Compound	Symmetry	Method	K_0 [GPa]
V8Cr2Ir	C2/m	DFT-r2SCAN	231